DFT results

crystal & symmetry & theory & result \\
\hline
Y2TaNbSn2 & P-4m2 & r2SCAN meta-GGA & volume of the conventional unit cell 143.4 Å³; number of formula units Z 1; volume per atom 23.89 Å³ \\
cubic IrAl$_3$ & Pm$\bar{3}$m, No. 221 & DFT (PBEsol) & cell volume (Z = 1) 56.84 Å³ \\
tetragonal ScRhGaAl$_4$ & P4/mmm, No. 123 & r2SCAN meta-GGA & unit cell volume (7 atoms) 117.2 Å³ \\
cubic BaWO$_3$ & Pm$\bar{3}$m, No. 221 & MS0 & conventional cell volume 66.38 Å³; number of atoms in the cell 5; volume per atom 13.28 Å³ \\